rev-vdW-DF2 run on AlB2-type MnB2 (P6/mmm) (remark: in its own antiferromagnetic order) finished: total magnetic moment = 0.00 μB/formula unit
r2SCAN+rVV10 run on Zn3Hg2Se5 (#4) finished: magnetic moment per formula unit = 0.00 μB
r²SCAN run on Pd6P5S7 (#1) finished: net magnetic moment = 0.00 μB/formula unit
r2SCAN+rVV10 run on SrNaGeSe (#111) finished: total spin moment = 0.00 μB per formula unit
GGA-PBEsol run on Ru3LiSi2 (#139) finished: net moment per formula unit = 0.00 μB
r2SCAN+SOC run on CrSc3N (#221) (remark: not the ground state) finished: total magnetic moment = 5.51 μB/formula unit
r²SCAN run on AlGaGeSiAs2 (#31) finished: net moment = 0.00 μB/formula unit
r2SCAN+U run on NpK2Cl7 (#15) finished: net magnetic moment = 2.0 μB per formula unit
PBEsol+SOC run on GaOsCo3 (#8) finished: total spin moment = 0.46 μB per formula unit
r2SCAN+U run on sodium ferrite (#36) finished: magnetic moment = 0.00 μB/formula unit
GGA-PBEsol run on Ni6Fe5Mn (#12) (remark: another spin order may be lower) finished: magnetic moment per formula unit = 18.44 μB
r²SCAN run on MoCu2Te4 (#217) finished: total magnetic moment per formula unit = 0.00 μB
r²SCAN run on Ga3Al2N5 (C2) finished: magnetic moment per formula unit = 0.00 μB
r²SCAN run on Sn2TlV9 (#165) finished: magnetic moment = 0.00 μB/formula unit
r2SCAN+U run on Ni2MgO4 (#141) finished: total spin moment = 2.00 μB per formula unit
r²SCAN run on BiY3Te2 (#71) finished: total magnetic moment = 0.00 μB/formula unit
r²SCAN run on V2P (Pnma) finished: total magnetic moment = 0.00 μB/formula unit
GGA-PBE run on Be7B11 (#21) finished: total magnetic moment per formula unit = 0.00 Bohr magnetons
PBE0 run on cotunnite-type zirconia (#62) finished: total magnetic moment = 0.00 μB/formula unit
r2SCAN+rVV10 run on antimony oxychloride (#129) finished: total magnetic moment per formula unit = 0.00 Bohr magnetons
HSE06 run on FeBiO4 (#109) finished: total magnetic moment per formula unit = 0.00 Bohr magnetons
r²SCAN run on K2Np3O14Se2 (#2) finished: total magnetization = 0.00 μB per formula unit
r²SCAN run on RbNiSiO4 (Pna21) finished: net magnetic moment = 0.00 μB per formula unit
r²SCAN run on Er2Th3Mg3 (Im-3m) (remark: 4f moments left out) finished: magnetic moment = 0.00 μB per formula unit
GGA-PBEsol run on Mn3As2 (C2/m) (remark: other calculations of this phase find no net moment) finished: net moment = 5.64 μB/formula unit
r2SCAN+rVV10 run on Zn3Sb2P4 (Pna21) finished: total magnetic moment = 0.00 μB/formula unit
GGA-PBE run on SiNH (P213) finished: total magnetic moment = 0.00 μB per formula unit
r2SCAN+rVV10 run on InDyI3Br (#7) (remark: 4f moments left out) finished: net magnetic moment = 0.00 μB per formula unit
r²SCAN run on CoTi3O7 (P-1) finished: total magnetic moment = 0.00 μB/formula unit
r2SCAN+rVV10 run on La4Se2Br3 (P-3m1) finished: total spin moment per formula unit = 0.00 μB
r²SCAN run on ZnBeSiO4 (R-3) finished: total spin moment = 0.00 μB/formula unit
r²SCAN run on Ag3MnTi4 (#123) (remark: another spin order may be lower) finished: net moment = 2.38 μB/formula unit